At the HSE06 hybrid DFT level, the chromium tantalum carbide Cr₂Ta₂C₃ in No. 12 shows a volume of the conventional unit cell of 149.2 Å³ and a number of atoms in the cell of 14.